At the PET-OMat-S (machine-learned potential) level, Y₃PbB (space group Pm-3m, cubic) shows a unit cell volume of 128.3 Å³, a number of atoms in the cell of 5 and a volume per atom of 25.66 Å³. According to GGA-PBE, PdCoSi₂ (space group P2₁/m, monoclinic) has a unit cell volume (8 atoms) of 106.8 Å³. At the PET-OMAD-S+D3(BJ) (machine-learned potential) level, ZrSe₂Cl₂ (space group C2/m, monoclinic) shows a unit cell volume (Z = 4) of 447.4 Å³. At the GGA-PBEsol level, FeNi₂Pt (space group P4/mmm, tetragonal) shows a unit cell volume of 47.79 Å³ and a number of formula units Z of 1. At the r²SCAN level, Sc₃Ir₂Zn (space group P4/mmm, tetragonal) shows a unit cell volume (6 atoms) of 103.0 Å³. According to optB88-vdW, Sn2TaS3Te3 (space group P3m1) has a unit cell volume of 242.4 Å³, a number of formula units Z of 1 and a volume per atom of 26.94 Å³. According to r²SCAN, Fe₂CoPd (space group R-3m, rhombohedral) has a unit cell volume (hexagonal axes, Z = 6) of 305.8 Å³. At the HSE level, Hf₂HgN (space group P6₃/mmc, hexagonal) shows a unit cell volume (Z = 2) of 132.9 Å³.